First-principles data

* Ca₂Zn₆Ge₃ [P6̄2m]: r2SCAN superconducting gap Δ 0.064 meV, London penetration depth λL 77 nm, coherence length 1400 nm, phonon-enhanced Sommerfeld coefficient 7.1 mJ/(K² mol of formula units), density of states at the Fermi level for both spins 0.19 per eV per atom, intraband plasma frequency Ωp 3.1 eV
* Sr₃Ir₄Sn₄ [I4̄3m]: PBEsol with spin–orbit coupling superconducting gap Δ 0.36 meV, superconducting gap spread 21 %, London penetration depth λL 130 nm, coherence length 70 nm, phonon-enhanced Sommerfeld coefficient 38 mJ/(K² mol of formula units), density of states at the Fermi level for both spins 0.90 per eV per atom
* SrZnBi₂ [I4/mmm]: PBEsol with spin–orbit coupling superconducting gap Δ 0.018 meV, London penetration depth λL 130 nm, coherence length 2900 nm, phonon-enhanced Sommerfeld coefficient 3.5 mJ/(K² mol of formula units), density of states at the Fermi level for both spins 0.26 per eV per atom, intraband plasma frequency Ωp 1.7 eV
* Mo3B2 [P4/mbm]: r2SCAN superconducting gap Δ 1.0 meV, superconducting gap spread 24 %, London penetration depth λL 44 nm, coherence length 71 nm, phonon-enhanced Sommerfeld coefficient 9.0 mJ/(K² mol of formula units), density of states at the Fermi level for both spins 0.46 per eV per atom
* ζ′-Au₅Sn: r2SCAN superconducting gap Δ 0.13 meV, London penetration depth λL 37 nm, coherence length 1100 nm, phonon-enhanced Sommerfeld coefficient 6.1 mJ/(K² mol of formula units), density of states at the Fermi level for both spins 0.27 per eV per atom, intraband plasma frequency Ωp 6.6 eV
* LaAuSb₂ [P4/nmm]: PBEsol with spin–orbit coupling superconducting gap Δ 0.084 meV, London penetration depth λL 60 nm, coherence length 1000 nm, phonon-enhanced Sommerfeld coefficient 6.1 mJ/(K² mol of formula units), density of states at the Fermi level for both spins 0.43 per eV per atom, intraband plasma frequency Ωp 4.0 eV
* Zr3In [Pm-3m]: r2SCAN superconducting gap Δ 0.069 meV, London penetration depth λL 63 nm, coherence length 900 nm, phonon-enhanced Sommerfeld coefficient 8.9 mJ/(K² mol of formula units), density of states at the Fermi level for both spins 0.66 per eV per atom, intraband plasma frequency Ωp 3.8 eV
* LaRuGe [P4/nmm]: r2SCAN superconducting gap Δ 0.25 meV, superconducting gap spread 46 %, London penetration depth λL 76 nm, coherence length 170 nm, phonon-enhanced Sommerfeld coefficient 9.7 mJ/(K² mol of formula units), density of states at the Fermi level for both spins 0.87 per eV per atom